First-principles data

compound, symmetry, method, result
Ru4Al3Ge, Pmmm, PET-OMat-S (machine-learned potential), cell volume V 108.8 Å³; number of formula units Z 1
NiInSn, P3m1, DFT (LDA), unit cell volume 56.46 Å³; number of formula units Z 1
HgS3Zn2, I2_12_12_1, MACE-MPA-0 (machine-learned potential), volume of the conventional unit cell 481.6 Å³; number of atoms in the cell 24; volume per atom 20.07 Å³
Li3NbS4, P-43m, DFT-r2SCAN, unit cell volume (Z = 1) 224.2 Å³; volume per atom 28.03 Å³
Zr4LiAg, P4/mmm, GAM, unit cell volume (Z = 1) 128.9 Å³
Ag2HgSe3SiTe, Cm, DFT-HSE06, volume of the conventional unit cell (16 atoms) 437.4 Å³
Au2KNaS4, C2/m, DFT-HSE06, unit cell volume 409.8 Å³; number of atoms in the cell 16; volume per atom 25.61 Å³
AgAuCl2, R-3m, HSEsol, "unit-cell volume (hexagonal axes, Z = 3) 306.2 Å³"